Computed values

Na1 S2 Ta1 [P6$_3$/mmc, no. 194]
functional: r²SCAN
mean atoms-in-molecules (AIM) charge on Na: 0.84 e
mean atoms-in-molecules (AIM) charge on Ta: 1.62 e
mean atoms-in-molecules (AIM) charge on S: -1.23 e

Cu4 Dy1 Mn1 P3 [Pnma, no. 62]
functional: r²SCAN
mean atoms-in-molecules (AIM) charge on Dy: 1.69 e
mean atoms-in-molecules (AIM) charge on Mn: 1.00 e
mean atoms-in-molecules (AIM) charge on Cu: 0.18 e
mean atoms-in-molecules (AIM) charge on P: -1.14 e

Ba3 Ga3 N5 [C2/c, no. 15]
functional: r²SCAN
mean atoms-in-molecules (AIM) charge on Ba: 1.42 e
mean atoms-in-molecules (AIM) charge on Ga: 1.46 e
mean atoms-in-molecules (AIM) charge on N: -1.73 e

Co1 Ga1 I1 O6 [P$\bar{3}$1c, no. 163]
functional: r²SCAN
mean atoms-in-molecules (AIM) charge on Co: 1.50 e
mean atoms-in-molecules (AIM) charge on Ga: 2.02 e
mean atoms-in-molecules (AIM) charge on I: 3.59 e
mean atoms-in-molecules (AIM) charge on O: -1.19 e

Ba1 In1 Sn1 [P$\bar{6}$m2, no. 187]
functional: r²SCAN
mean atoms-in-molecules (AIM) charge on Ba: 1.24 e
mean atoms-in-molecules (AIM) charge on In: -0.43 e
mean atoms-in-molecules (AIM) charge on Sn: -0.81 e

Al1 Ru3 Y3 [Cmcm, no. 63]
functional: r²SCAN
mean atoms-in-molecules (AIM) charge on Y: 1.57 e
mean atoms-in-molecules (AIM) charge on Ru: -1.94 e
mean atoms-in-molecules (AIM) charge on Al: 1.11 e

LiPb2RhO6 [P21/c]
functional: r²SCAN
mean atoms-in-molecules (AIM) charge on Li: 0.91 e
mean atoms-in-molecules (AIM) charge on Pb: 1.94 e
mean atoms-in-molecules (AIM) charge on Rh: 1.54 e
mean atoms-in-molecules (AIM) charge on O: -1.05 e

Cr1 Ir5 P1 [P4/mmm, no. 123]
functional: r²SCAN
mean atoms-in-molecules (AIM) charge on Cr: 1.20 e
mean atoms-in-molecules (AIM) charge on Ir: -0.27 e
mean atoms-in-molecules (AIM) charge on P: 0.13 e

K3PaTi2Te6 [C2/m]
functional: r2SCAN+rVV10
mean atoms-in-molecules (AIM) charge on K: 0.78 e
mean atoms-in-molecules (AIM) charge on Pa: 1.89 e
mean atoms-in-molecules (AIM) charge on Ti: 1.37 e
mean atoms-in-molecules (AIM) charge on Te: -1.16 e

Zr2PdIn [P4/mmm]
functional: r²SCAN
mean atoms-in-molecules (AIM) charge on Zr: 1.14 e
mean atoms-in-molecules (AIM) charge on Pd: -1.39 e
mean atoms-in-molecules (AIM) charge on In: -0.89 e

Bi1 Fr1 Li2 [Pmmn, no. 59]
functional: r2SCAN+rVV10
mean atoms-in-molecules (AIM) charge on Fr: 0.64 e
mean atoms-in-molecules (AIM) charge on Li: 0.85 e
mean atoms-in-molecules (AIM) charge on Bi: -2.35 e

Ca5 Pt3 [I4/mcm, no. 140]
functional: r²SCAN
mean atoms-in-molecules (AIM) charge on Ca: 1.29 e
mean atoms-in-molecules (AIM) charge on Pt: -2.14 e

As1 Br1 Ge1 Hg1 [P3m1, no. 156]
functional: r2SCAN+rVV10
mean atoms-in-molecules (AIM) charge on Hg: 0.26 e
mean atoms-in-molecules (AIM) charge on Ge: 0.43 e
mean atoms-in-molecules (AIM) charge on As: -0.27 e
mean atoms-in-molecules (AIM) charge on Br: -0.43 e

Au1 Ga7 La2 [P$\bar{4}$m2, no. 115]
functional: r²SCAN
mean atoms-in-molecules (AIM) charge on La: 1.50 e
mean atoms-in-molecules (AIM) charge on Au: -1.13 e
mean atoms-in-molecules (AIM) charge on Ga: -0.27 e

Cu1 Zr1 [Pm$\bar{3}$m, no. 221]
functional: r²SCAN
mean atoms-in-molecules (AIM) charge on Zr: 1.25 e
mean atoms-in-molecules (AIM) charge on Cu: -1.25 e

Ir1 Ru1 Sc1 Sn1 [F$\bar{4}$3m, no. 216]
functional: r²SCAN
mean atoms-in-molecules (AIM) charge on Sc: 1.58 e
mean atoms-in-molecules (AIM) charge on Ru: -0.75 e
mean atoms-in-molecules (AIM) charge on Ir: -1.44 e
mean atoms-in-molecules (AIM) charge on Sn: 0.62 e

Cs3KPb4 [Cmcm]
functional: r²SCAN
mean atoms-in-molecules (AIM) charge on Cs: 0.69 e
mean atoms-in-molecules (AIM) charge on K: 0.71 e
mean atoms-in-molecules (AIM) charge on Pb: -0.69 e

Cr1 Mn1 Ta4 [P4/mmm, no. 123]
functional: r²SCAN
mean atoms-in-molecules (AIM) charge on Ta: 0.25 e
mean atoms-in-molecules (AIM) charge on Cr: -0.29 e
mean atoms-in-molecules (AIM) charge on Mn: -0.71 e

ScMgAuIn [F-43m]
functional: r²SCAN
mean atoms-in-molecules (AIM) charge on Sc: 1.50 e
mean atoms-in-molecules (AIM) charge on Mg: 1.57 e
mean atoms-in-molecules (AIM) charge on Au: -1.97 e
mean atoms-in-molecules (AIM) charge on In: -1.11 e

C$_4$H$_{16}$ClN$_8$NpO$_6$ [C2/c, no. 15]
functional: r2SCAN+rVV10
mean atoms-in-molecules (AIM) charge on Np: 2.66 e
mean atoms-in-molecules (AIM) charge on C: 2.04 e
mean atoms-in-molecules (AIM) charge on O: -1.20 e
mean atoms-in-molecules (AIM) charge on N: -1.31 e
mean atoms-in-molecules (AIM) charge on H: 0.48 e
mean atoms-in-molecules (AIM) charge on Cl: -0.75 e

Au2 Rh1 Sr5 [C2/c, no. 15]
functional: r²SCAN
mean atoms-in-molecules (AIM) charge on Sr: 1.19 e
mean atoms-in-molecules (AIM) charge on Rh: -2.14 e
mean atoms-in-molecules (AIM) charge on Au: -1.92 e

Al2 Ga1 Y1 [Cmcm, no. 63]
functional: r²SCAN
mean atoms-in-molecules (AIM) charge on Y: 1.51 e
mean atoms-in-molecules (AIM) charge on Ga: -1.49 e
mean atoms-in-molecules (AIM) charge on Al: -0.01 e

AgPtF5 [C2/c]
functional: r²SCAN
mean atoms-in-molecules (AIM) charge on Ag: 0.96 e
mean atoms-in-molecules (AIM) charge on Pt: 1.99 e
mean atoms-in-molecules (AIM) charge on F: -0.59 e

Ca3 In1 Zn1 [Cmcm, no. 63]
functional: r²SCAN
mean atoms-in-molecules (AIM) charge on Ca: 1.22 e
mean atoms-in-molecules (AIM) charge on Zn: -1.59 e
mean atoms-in-molecules (AIM) charge on In: -2.07 e

Eu1 O6 Sr1 Ti1 Zr1 [F$\bar{4}$3m, no. 216]
functional: r²SCAN
mean atoms-in-molecules (AIM) charge on Sr: 1.63 e
mean atoms-in-molecules (AIM) charge on Eu: 1.68 e
mean atoms-in-molecules (AIM) charge on Zr: 2.61 e
mean atoms-in-molecules (AIM) charge on Ti: 2.34 e
mean atoms-in-molecules (AIM) charge on O: -1.38 e

ordered Hf$_{0.5}$Ti$_{0.5}$Ag [P4mm, no. 99]
functional: r²SCAN
mean atoms-in-molecules (AIM) charge on Hf: 0.62 e
mean atoms-in-molecules (AIM) charge on Ti: 0.88 e
mean atoms-in-molecules (AIM) charge on Ag: -0.75 e

AcAsO4 [P21/c]
functional: r²SCAN
mean atoms-in-molecules (AIM) charge on Ac: 2.42 e
mean atoms-in-molecules (AIM) charge on As: 2.81 e
mean atoms-in-molecules (AIM) charge on O: -1.31 e

Au1 Cu1 Ge1 [P4/nmm, no. 129]
functional: r²SCAN
mean atoms-in-molecules (AIM) charge on Cu: 0.23 e
mean atoms-in-molecules (AIM) charge on Au: -0.51 e
mean atoms-in-molecules (AIM) charge on Ge: 0.29 e

Ti2Fe2RhIrGa2 [P-4m2]
functional: r²SCAN
mean atoms-in-molecules (AIM) charge on Ti: 1.46 e
mean atoms-in-molecules (AIM) charge on Fe: -0.28 e
mean atoms-in-molecules (AIM) charge on Rh: -1.28 e
mean atoms-in-molecules (AIM) charge on Ir: -1.68 e
mean atoms-in-molecules (AIM) charge on Ga: 0.30 e

V2Co3Ga2 [R-3m]
functional: r²SCAN
mean atoms-in-molecules (AIM) charge on V: 1.04 e
mean atoms-in-molecules (AIM) charge on Co: -0.73 e
mean atoms-in-molecules (AIM) charge on Ga: 0.06 e

Pd5 Pt1 Zr6 [P$\bar{1}$, no. 2]
functional: r²SCAN
mean atoms-in-molecules (AIM) charge on Zr: 1.49 e
mean atoms-in-molecules (AIM) charge on Pd: -1.42 e
mean atoms-in-molecules (AIM) charge on Pt: -1.86 e

La4 O4 S2 Se1 [Amm2, no. 38]
functional: r²SCAN
mean atoms-in-molecules (AIM) charge on La: 2.06 e
mean atoms-in-molecules (AIM) charge on O: -1.36 e
mean atoms-in-molecules (AIM) charge on Se: -1.26 e
mean atoms-in-molecules (AIM) charge on S: -0.77 e